Simulation summary

Compound & Symmetry & Functional & Remark & Result \\
\hline
YC$_2$ & C2/m, #12 & r2SCAN meta-GGA & - & volume of the unit cell (Z = 4) 158.5 Å³ \\
Hf$_3$ZrSi$_4$S$_4$ & I4mm, #107 & r2SCAN meta-GGA & - & volume of the unit cell 402.2 Å³; number of formula units Z 2 \\
SrTiNi$_2$As$_2$ & R3m, #160 & PET-OMat-S (machine-learned potential) & - & volume of the unit cell (hexagonal axes, 18 atoms) 338.1 Å³ \\
stannite Cu2CdSiTe4 & I-42m & GGA-PBEsol & - & volume of the unit cell 435.6 Å³; number of atoms in the cell 16 \\
Cr$_3$Se$_4$ & R$\bar{3}$, #148 & r2SCAN meta-GGA & - & volume of the unit cell (hexagonal axes) 941.2 Å³; number of formula units Z 6; volume per atom 22.41 Å³ \\
CoRh$_2$Se$_2$S$_2$ & Imma, #74 & r2SCAN meta-GGA & - & volume of the unit cell (28 atoms) 478.7 Å³ \\
zincblende GeSi & - & r2SCAN+rVV10 & - & volume of the unit cell 169.3 Å³; number of formula units Z 4 \\
CsKH$_2$I$_4$ & I422, #97 & TPSSh & - & volume of the unit cell 668.4 Å³; number of atoms in the cell 16 \\
Li$_3$MgV$_2$Pd$_{18}$ & I4mm, #107 & GGA-PBEsol & - & volume of the unit cell 679.8 Å³; number of formula units Z 2; volume per atom 14.16 Å³ \\
CsHgGa$_2$Br$_8$ & R$\bar{3}$, #148 & r2SCAN+rVV10 & - & volume of the unit cell (hexagonal axes, 36 atoms) 1199 Å³ \\
La$_2$Au$_2$Ge$_3$ & Cmcm, #63 & r2SCAN meta-GGA & - & volume of the unit cell 627.2 Å³; number of formula units Z 4 \\
CrSnF$_7$ & Imma, #74 & r2SCAN+U+rVV10 & - & volume of the unit cell 518.0 Å³; number of atoms in the cell 36 \\
RuSn & P6$_3$/mmc, #194 & PET-OMat-S (machine-learned potential) & - & volume of the unit cell (4 atoms) 80.10 Å³ \\
Sc6GaAl & Amm2 & r2SCAN meta-GGA & - & volume of the unit cell 342.5 Å³; number of atoms in the cell 16; volume per atom 21.41 Å³ \\
Ti & Fddd, #70 & GFN1-xTB (tight binding) & doubtful: it relaxed to a cell whose proportions differ from the given one's by over 8% & volume of the unit cell 149.4 Å³; number of atoms in the cell 8; volume per atom 18.68 Å³ \\
Zr6AlGa2N3 & C2/m & MS1 & - & volume of the unit cell 388.2 Å³; number of formula units Z 2 \\
Co2Al5 & P63/mmc & AM05 & - & volume of the unit cell 376.3 Å³; number of atoms in the cell 28 \\
Pd3Co & P63/mmc & PET-OMat-S (machine-learned potential) & - & volume of the unit cell 115.4 Å³; number of atoms in the cell 8; volume per atom 14.42 Å³ \\
Sc2InAl & P4/mmm & r2SCAN meta-GGA & - & volume of the unit cell 83.20 Å³; number of atoms in the cell 4 \\
ScW$_2$B$_4$ & Immm, #71 & DFT-LDA & - & volume of the unit cell (14 atoms) 136.0 Å³; volume per atom 9.716 Å³ \\
BeMg4Se5 & I-4 & r2SCAN meta-GGA & - & volume of the unit cell 484.4 Å³; number of formula units Z 2; volume per atom 24.22 Å³ \\
rutile GeO$_2$ & - & SCAN & - & volume of the unit cell (Z = 2) 56.10 Å³ \\
RuAl$_2$ & I4/mmm, #139 & r2SCAN-L & - & volume of the unit cell (6 atoms) 82.47 Å³ \\
CsSiTe3 & P-1 & r2SCAN meta-GGA & - & volume of the unit cell (Z = 2) 409.3 Å³ \\
ZnAl & R$\bar{3}$m, #166 & r2SCAN meta-GGA & - & volume of the unit cell (hexagonal axes) 182.4 Å³; number of formula units Z 6; volume per atom 15.20 Å³ \\
MgCdTe$_2$ & P$\bar{4}$m2, #115 & SevenNet-0 (machine-learned potential) & - & volume of the unit cell 141.5 Å³; number of formula units Z 1 \\
IrIn$_2$ & I4/mcm, #140 & r2SCAN meta-GGA & - & volume of the unit cell 242.6 Å³; number of formula units Z 4; volume per atom 20.21 Å³ \\
Ti2CoAl8 & P4/mmm & SCAN & - & volume of the unit cell 166.1 Å³; number of atoms in the cell 11 \\
MgHf$_2$O$_5$ & C2/m, #12 & HSE06 hybrid DFT & - & volume of the unit cell 197.8 Å³; number of formula units Z 2 \\
ordered MgS$_{0.8}$Te$_{0.2}$ & I$\bar{4}$m2, #119 & mBEEF & - & volume of the unit cell (20 atoms) 489.4 Å³ \\
LuScCu$_2$O$_2$Se$_2$ & P4mm, #99 & GGA-PBEsol & - & volume of the unit cell 119.0 Å³; number of atoms in the cell 8 \\
HfTaCo6Be2B2 & P6/mmm & r2SCAN meta-GGA & - & volume of the unit cell 124.2 Å³; number of atoms in the cell 12 \\